Calculations on BaNiO2 (Cmcm) with r2SCAN+U+SOC yield a σ/τ (undoped, 900 K) of 0.00035 ×10¹⁸ per Ω m s. Calculations on BiCuOTe (P4/nmm) with r2SCAN+SOC (remark: The undoped crystal's own electrons and holes change the coefficient by 10 μV/K or more up to 10²⁰ per cm³ at 300 K, up to 10²⁰ at 600 K and up to 10²¹ at 900 K, and the second set's often at heavier doping and lower temperature too. Those values, of which some even have their sign reversed, hang on the overlap, and on giving electrons and holes the same relaxation time. r2SCAN can close a real gap. HSE06 gives these bands a gap of 0.20 eV) yield a σ/τ (undoped, 300 K) of 7.0 ×10¹⁸ per Ω m s, a σ/τ (undoped, 600 K) of 16 ×10¹⁸ per Ω m s and a σ/τ (undoped, 900 K) of 26 ×10¹⁸ per Ω m s.